Calculated properties

At the r2SCAN level, Sr2RhIrGa4 (Amm2) shows a density of states at the Fermi level with spin-orbit coupling of 0.48 per eV per atom.
According to r2SCAN, tetragonal PtPdV2 (P4/mmm) has a density of states at the Fermi level with spin-orbit coupling of 0.91 per eV per atom.
At the r2SCAN level, orthorhombic PuBi2SrO8 (Cmmm) shows a density of states at the Fermi level with spin-orbit coupling of 0.16 per eV per atom.
At the r2SCAN level, YPd2Au6 (C2/m) shows a density of states at the Fermi level with spin-orbit coupling of 0.29 per eV per atom.
According to r2SCAN, tetragonal SnLaCa (P4/nmm) has a density of states at the Fermi level with spin-orbit coupling of 0.39 per eV per atom.
At the r2SCAN level, orthorhombic NiTlO3 (Pnma) shows a density of states at the Fermi level with spin-orbit coupling of 0.12 per eV per atom.
At the r2SCAN level, monoclinic Hf3Sc2Si4 (P21/c) shows a density of states at the Fermi level with spin-orbit coupling of 0.59 per eV per atom and an atomisation energy per atom including spin-orbit effects of 5.81 eV per atom.
According to r2SCAN, hexagonal SnMnTi (P63/mmc) has a density of states at the Fermi level with spin-orbit coupling of 0.56 per eV per atom.
According to r2SCAN, monoclinic InPt8Pd2 (C2/m) has a density of states at the Fermi level with spin-orbit coupling of 1.18 per eV per atom.
According to r2SCAN, fluorite-type Sn2Pt has a density of states at the Fermi level with spin-orbit coupling of 0.32 per eV per atom.
At the r2SCAN level, NiPt6Cu2 (Fmmm) shows a density of states at the Fermi level with spin-orbit coupling of 0.86 per eV per atom and an atomisation energy per atom including spin-orbit effects of 4.91 eV per atom.
According to r2SCAN, cubic GaCuPtIr (F-43m) has a density of states at the Fermi level with spin-orbit coupling of 0.34 per eV per atom.
According to r2SCAN, cubic PtNi4Nb (F-43m) has a density of states at the Fermi level with spin-orbit coupling of 0.58 per eV per atom and an atomisation energy per atom including spin-orbit effects of 5.32 eV per atom.
At the r2SCAN level, LuIrGe (Pnma) shows a density of states at the Fermi level with spin-orbit coupling of 0.27 per eV per atom.
According to r2SCAN, tetragonal Sn2Cu4MgSc (P4/mmm) has a density of states at the Fermi level with spin-orbit coupling of 0.25 per eV per atom.
At the r2SCAN level, monoclinic Zn2Au4Pd3 (C2/m) shows a density of states at the Fermi level with spin-orbit coupling of 0.31 per eV per atom.
According to r2SCAN, orthorhombic Ir5VTi6 (Cmmm) has a density of states at the Fermi level with spin-orbit coupling of 0.46 per eV per atom and an atomisation energy per atom including spin-orbit effects of 6.23 eV per atom.
According to r²SCAN+rVV10, monoclinic AuBa6P2 (C2/m) has a density of states at the Fermi level with spin-orbit coupling of 0.46 per eV per atom.
According to r²SCAN+rVV10, Sr3Sn5S12 (Ia-3d) has a density of states at the Fermi level with spin-orbit coupling of 0.20 per eV per atom.
At the r2SCAN level, orthorhombic Pt2Fe (Cmcm) shows a density of states at the Fermi level with spin-orbit coupling of 0.66 per eV per atom and an atomisation energy per atom including spin-orbit effects of 5.24 eV per atom.
At the r2SCAN level, monoclinic Pt2Ca8Sb (C2/m) shows a density of states at the Fermi level with spin-orbit coupling of 0.49 per eV per atom.
At the r2SCAN level, monoclinic Al2GaAu8 (C2/m) shows a density of states at the Fermi level with spin-orbit coupling of 0.22 per eV per atom.
At the r2SCAN level, tetragonal Ta3Si2 (P4/mbm) shows a density of states at the Fermi level with spin-orbit coupling of 0.54 per eV per atom and an atomisation energy per atom including spin-orbit effects of 6.98 eV per atom.
At the r2SCAN level, tetragonal HgTi (P4/mmm) shows a density of states at the Fermi level with spin-orbit coupling of 0.71 per eV per atom.
According to r2SCAN, trigonal Cu2Pt7 (P-31m) has a density of states at the Fermi level with spin-orbit coupling of 0.91 per eV per atom and an atomisation energy per atom including spin-orbit effects of 4.96 eV per atom.
At the r2SCAN level, trigonal Ga2Pt2ZrCa (P-3m1) shows a density of states at the Fermi level with spin-orbit coupling of 0.52 per eV per atom.
According to r²SCAN+rVV10, monoclinic Nb2TaSe6 (C2/m) has a density of states at the Fermi level with spin-orbit coupling of 0.44 per eV per atom.
At the r2SCAN level, orthorhombic Al5Ir2Ca (Immm) shows a density of states at the Fermi level with spin-orbit coupling of 0.41 per eV per atom and an atomisation energy per atom including spin-orbit effects of 4.83 eV per atom.
At the r²SCAN+rVV10 level, tetragonal NpBiTe (P4/nmm) shows a density of states at the Fermi level with spin-orbit coupling of 0.019 per eV per atom.
At the r2SCAN level, tetragonal SnGaMg6 (P4/mmm) shows a density of states at the Fermi level with spin-orbit coupling of 0.35 per eV per atom.
At the r2SCAN level, hexagonal Pt2Zr6P (P-62m) shows a density of states at the Fermi level with spin-orbit coupling of 0.88 per eV per atom and an atomisation energy per atom including spin-orbit effects of 6.14 eV per atom.
At the r2SCAN level, hexagonal Al2Ni4HfLa (P-6m2) shows a density of states at the Fermi level with spin-orbit coupling of 0.70 per eV per atom and an atomisation energy per atom including spin-orbit effects of 4.95 eV per atom.